First-principles data

When ZnBa₂Si₂O₇ (C2/c) is calculated with RPBE, the cell volume V is 764.6 Å³ and the number of atoms in the cell is 48. When Cu₂ZrYGe₂ (P-6m2) is calculated with GGA-PBEsol, the cell volume V is 103.0 Å³ and the number of formula units Z is 1. We ran DFT-LDA on TaVS2 (R-3m) and found that its unit-cell volume (hexagonal axes) is 167.6 Å³ and its number of atoms in the cell is 12. When ThLi₂Te₃ (C2/m) is calculated with r2SCAN+rVV10, the cell volume is 705.6 Å³ and the number of atoms in the cell is 24. When TaZrGe₂ (Immm) is calculated with PET-OMat-S (machine-learned potential), the unit-cell volume is 145.4 Å³ and the number of formula units Z is 2. We ran HSE06 hybrid DFT on GaInSc₂N₄ (P4mm) and found that its conventional cell volume is 90.01 Å³, its number of atoms in the cell is 8 and its volume per atom is 11.25 Å³. We ran r2SCAN+rVV10 on TiMgN₂ (P-6m2) and found that its cell volume V (Z = 1) is 44.84 Å³. We ran SCAN+rVV10 on Ca2Ru4Ge2AsP (Amm2) and found that its unit cell volume is 343.7 Å³, its number of atoms in the cell is 20 and its volume per atom is 17.19 Å³. When CrLi₄F₇ (F-43m) is calculated with r2SCAN+U, the unit cell volume (48 atoms) is 557.8 Å³ and the volume per atom is 11.62 Å³. We ran r2SCAN meta-GGA on Ti₃ZrN₂ (Amm2) and found that its unit cell volume is 158.8 Å³, its number of formula units Z is 2 and its volume per atom is 13.23 Å³. We ran revTPSS on K2CuNbS4 (Fddd) and found that its unit cell volume is 1717 Å³, its number of formula units Z is 8 and its volume per atom is 26.83 Å³. We ran vdW-DF-cx on Al₃Cu₃Ir₂ (C2/m) and found that its unit cell volume is 210.1 Å³, its number of atoms in the cell is 16 and its volume per atom is 13.13 Å³. We ran r2SCAN meta-GGA on stannite ZnCu₂SiS₄ (I-42m) and found that its unit cell volume is 286.1 Å³ and its number of formula units Z is 2. When CaCsHF₂ (P4/mmm) is calculated with MS0, the cell volume is 95.29 Å³ and the number of atoms in the cell is 5. When Zn₄Cd₄Se₇Te (Pmm2) is calculated with Stillinger-Weber (force field), the volume of the conventional unit cell (16 atoms) is 413.5 Å³. When SrCaRu2O6 (I-42m) is calculated with r2SCAN meta-GGA, the cell volume V is 236.8 Å³, the number of atoms in the cell is 20 and the volume per atom is 11.84 Å³.